r2SCAN predicts that AgZnInTe3 (space group No. 8) has a unit cell volume (12 atoms) of 386.0 Å³. LDA gives Pb5Ge2Si5 (space group No. 156) a unit cell volume (12 atoms) of 311.6 Å³. PBEsol gives HfCuIn (space group No. 194) a unit cell volume of 106.4 Å³ and a number of formula units Z of 2. PBEsol predicts that wolframite indium orthotantalate (space group No. 13) has a cell volume V (Z = 2) of 145.3 Å³. HSE06 gives Y3Lu3Al2N (space group No. 42) a volume of the conventional unit cell (Z = 4) of 853.6 Å³. r2SCAN predicts that CdZn4Se5 (space group No. 160) has a unit-cell volume (hexagonal axes) of 716.5 Å³ and a number of atoms in the cell of 30. SevenNet-l3i5 (machine-learned potential) gives InAlO3 (space group No. 12) a unit cell volume of 244.2 Å³ and a number of atoms in the cell of 20. PBEsol predicts that Cu4Ag2GaSn (space group No. 38) has a unit cell volume (16 atoms) of 231.7 Å³. r2SCAN predicts that KPt2Te3 (space group No. 166) has a volume of the unit cell (hexagonal axes) of 1094 Å³, a number of formula units Z of 6 and a volume per atom of 30.40 Å³. r2SCAN gives Rb2MgH4 (space group I4/mmm) a unit cell volume (Z = 2) of 243.0 Å³. PBEsol gives RhPtIrAl3 (space group No. 99) a cell volume (Z = 1) of 81.92 Å³. HISS gives RuBi2 (space group No. 58) a unit cell volume of 139.3 Å³, a number of formula units Z of 2 and a volume per atom of 23.22 Å³. MACE-MPA-0+D3(BJ) (machine-learned potential) predicts that hafnium germanate (space group No. 65) has a volume of the unit cell (Z = 2) of 132.3 Å³. PET-MAD-S 1.6 (machine-learned potential) predicts that Cd3SnPb2As3Sb3 (space group Cm) has a cell volume V (24 atoms) of 777.0 Å³. r²SCAN+rVV10 gives Tl3Cu3Ta2S8 (space group No. 5) a volume of the conventional unit cell (Z = 2) of 762.9 Å³ and a volume per atom of 23.84 Å³. r2SCAN predicts that pyrochlore lutetium dititanate (space group No. 227) has a unit cell volume (88 atoms) of 999.7 Å³. r2SCAN predicts that Ba2YCuO4 (space group No. 123) has a cell volume V of 153.5 Å³ and a number of formula units Z of 1. r²SCAN+rVV10 predicts that titanium diphosphate (space group No. 148) has a cell volume V (hexagonal axes) of 402.9 Å³, a number of formula units Z of 3 and a volume per atom of 13.43 Å³. PBEsol gives CdSn4S2Te3 (space group I4/mmm) a conventional cell volume of 550.5 Å³ and a number of atoms in the cell of 20. r2SCAN predicts that Zr15WN16 (space group No. 229) has a volume of the conventional unit cell (Z = 2) of 762.2 Å³. PET-OMAD-S (machine-learned potential) gives WTi2Ru5 (space group Fmm2) a cell volume V (Z = 4) of 451.5 Å³ and a volume per atom of 14.11 Å³. PBE predicts that Sr2Pd2Al (space group No. 71) has a volume of the conventional unit cell (10 atoms) of 250.9 Å³. WC gives HfNbCN (space group P-6m2) a cell volume V of 53.31 Å³, a number of atoms in the cell of 4 and a volume per atom of 13.33 Å³. r2SCAN gives PdAg2Sn4 (space group No. 166) a volume of the conventional unit cell (hexagonal axes) of 487.7 Å³ and a number of formula units Z of 3.